Computed values

Compound & Space group & System & Functional & Remark & Result \\
\hline
FeGa3 & P42/mnm & +2.25% shear strain between [100] and [001] & HSE & - & calculated E_gap 0.92 eV \\
Br₆Pb₂Sr & C2/m & - & r2SCAN+rVV10 & - & calculated E_gap 3.45 eV \\
O₂₆Pb₁₁Ta₅ & C2/m & - & r²SCAN & - & V/N 14.9 Å^3/atom \\
MnRbSe₂ & I4̄m2 & - & HSE & - & calculated band gap in one spin channel 3.42 eV \\
GeSY₂ & R3̄m & - & GGA-PBEsol & - & ΔE_f -1.56 eV atom⁻¹ \\
CoMn₂Si₃ & Cmmm & +4.5% [100] uniaxial strain & GGA-PBEsol & - & magnetic moment per atom 0.00 μB/atom \\
NaNbO₂ & R3m & - & r²SCAN & - & ΔE_f -2.44 eV atom⁻¹ \\
Cl₆Cs₂Cu₂Tl & C2/m & - & r2SCAN+U+rVV10 & - & real part of the dielectric constant at a wavelength of 633 nm 2.3; imaginary part of the dielectric constant at a wavelength of 633 nm 1.2 \\
Au₈CuIn₂ (001) & Immm & film thickness 11.8 Å & HSE & - & calculated E_gap 0.00 eV \\
B₂CdH₄O₆ & C2/c & - & r²SCAN & - & calculated E_gap 4.81 eV \\
amorphous Al47Si42Ta11 oxynitride with 14% N & - & - & r²SCAN & a learned potential made the glass & energy of formation -2.695 eV atom⁻¹ \\
BeMgP₄Si₂ & I4̄ & C atom occupying a P lattice site (C_P) & r2SCAN with HSE06 band edges & further charges may be stable & number of unpaired electrons in the 0 charge state 1; number of unpaired electrons in the -1 charge state 0.00 \\